Simulation summary

We ran r2SCAN meta-GGA on monoclinic KMn2O4 [P21/m] and found that its cell volume is 187.5 Å³ and its number of formula units Z is 2.

When Sn3Ge5 [Pm] is calculated with GFN1-xTB (tight binding), the cell volume (8 atoms) is 217.6 Å³ and the volume per atom is 27.20 Å³.

When trigonal Nb3Mn8Al [P3m1] is calculated with r2SCAN meta-GGA, the cell volume is 168.4 Å³ and the number of atoms in the cell is 12.

When BaLa2Zr [P-6m2] is calculated with DFT (PBEsol), the cell volume is 133.1 Å³, the number of formula units Z is 1 and the volume per atom is 33.28 Å³.

We ran HSE06 hybrid DFT on tetragonal HfPd8 [I4/mmm] and found that its cell volume is 276.7 Å³, its number of formula units Z is 2 and its volume per atom is 15.37 Å³.

When YAH (YAlO3) is calculated with r2SCAN meta-GGA, the cell volume (10 atoms) is 117.5 Å³.

We ran r2SCAN meta-GGA on orthorhombic Sr5Ca4Mg2 [Pbam] and found that its cell volume (22 atoms) is 997.3 Å³.

We ran r2SCAN+U on rhombohedral DyFe15O24 [R3m] and found that its cell volume (hexagonal axes) is 1336 Å³ and its number of atoms in the cell is 120.

We ran r2SCAN+rVV10 on Sn2S3 [C2/m] and found that its cell volume is 230.4 Å³ and its number of atoms in the cell is 10.

When HgLiTe [Pnma] is calculated with DFT (PBEsol), the cell volume is 280.2 Å³, the number of formula units Z is 4 and the volume per atom is 23.35 Å³.

We ran r2SCAN meta-GGA on MnCdZn14Ge16As24P8 [P1] and found that its cell volume is 1412 Å³ and its number of atoms in the cell is 64.

When tetragonal PdCo8 [I4/mmm] is calculated with MEAM (force field), the cell volume is 208.8 Å³ and the number of atoms in the cell is 18.